Compound, Space group, Case, Theory, Remark, Result
In3AlP2As2, "Cmm2, No. 35", -, DFT (LDA), -, volume 25 A^3/atom
Sc2SeS2, Immm, "(010) surface, ending in Sc2SeS2 over Sc2SeS2", DFT (r2SCAN), -, isotropic surface stress f (tensile positive) 0.8 N/m
bcc Li(110) on top of trigonal Si3N4(10-10), -, -, r2SCAN+rVV10 with HSE06 band edges, this method failed a lab check: a barrier's change between two metals on one substrate, Schottky barrier height for electrons 2.87 eV; Schottky barrier height for holes 3.27 eV
Be2SiC2, "P42/nmc, No. 137", -, hybrid DFT (HSE06), -, calculated direct gap Eg^dir 1.91 eV